Computed values

[r2SCAN] Y5IrAu4 in P4/mmm: plasma frequency = 4.89 eV, rms Fermi velocity = 6.04 ×10⁵ m/s, resistivity times mean free path = 13.1 ×10⁻¹⁶ Ω m², lowest plasma frequency = 4.11 eV, highest plasma frequency = 5.24 eV, resistivity times mean free path along best axis = 11.2 ×10⁻¹⁶ Ω m²